Calculated properties

HfN2Zr (P4/mmm) | LDA | conventional cell volume 45.48 Å³ | number of formula units Z 1
Cs2Cd2Te2S (C2/m) | r²SCAN+rVV10 | conventional cell volume 515.9 Å³ | number of formula units Z 2
ordered In0.5Ga0.5N (P-4m2) | PET-OMat-S (machine-learned potential) | conventional cell volume 55.25 Å³ | number of atoms in the cell 4
CrMo3V8 (C2/m) | GGA-PBEsol | unit cell volume (Z = 2) 320.8 Å³
Sb4TeSe3Cl4 (P3m1) | PET-OMAD-S+D3(BJ) (machine-learned potential) | unit cell volume 320.4 Å³ | number of formula units Z 1
Ni3Si2Sr (P6/mmm) | r²SCAN | unit-cell volume (Z = 1) 88.33 Å³
NbRu7 (Fmm2) | r²SCAN | unit cell volume (32 atoms) 447.1 Å³
hcp Sc (P6_3/mmc) | LDA | unit cell volume 44.98 Å³ | number of atoms in the cell 2 | volume per atom 22.49 Å³
As3PSe6 (Pm) | HSE06+D3(BJ) | unit cell volume (Z = 1) 217.8 Å³
AsCr4LiO8 (I-4m2) | PET-OMat-S (machine-learned potential) (remark: doubtful) | conventional cell volume 314.0 Å³ | number of atoms in the cell 28 | volume per atom 11.21 Å³
Al2Ca3Ge4O14 (P321) | r²SCAN | conventional cell volume 274.4 Å³ | number of formula units Z 1
B3O5Rb (P2_12_12_1) | r²SCAN+rVV10 | unit-cell volume 430.9 Å³ | number of atoms in the cell 36 | volume per atom 11.97 Å³
Cr2BeB2 (P4/mbm) | r²SCAN | unit-cell volume 82.50 Å³ | number of atoms in the cell 10 | volume per atom 8.250 Å³
Na (Im-3m) | WC | cell volume V 73.92 Å³ | number of atoms in the cell 2
CNb2Si2Sr (P4/mmm) | GGA-PBEsol | volume of the unit cell 105.7 Å³ | number of atoms in the cell 6
AgBiSe2 (R3m) | optPBE-vdW | conventional cell volume (hexagonal axes) 386.2 Å³ | number of formula units Z 3 | volume per atom 32.18 Å³
Mg3Te4Y (Cmmm) | SCAN | unit cell volume 439.7 Å³ | number of atoms in the cell 16 | volume per atom 27.48 Å³
BaSrSb4O12 (P2/m) | MACE-MPA-0+D3(BJ) (machine-learned potential) | unit cell volume (18 atoms) 276.2 Å³
Li4O6Os (C2/m) | GGA-PBE | cell volume V 215.8 Å³ | number of formula units Z 2
NbO8Ta2 (C2) | r²SCAN | unit cell volume 585.2 Å³ | number of atoms in the cell 44
LaGdMoO6 (C222) | r²SCAN | conventional cell volume 511.2 Å³ | number of formula units Z 4 | volume per atom 14.20 Å³
CuLiMnSe2 (Fdd2) | r²SCAN | cell volume 815.6 Å³ | number of atoms in the cell 40
Cs3Li2I5 (Imm2) | r²SCAN | volume of the unit cell 854.7 Å³ | number of atoms in the cell 20
As2K3S8Sm (C2/c) | BEEF-vdW | cell volume 1645 Å³ | number of atoms in the cell 56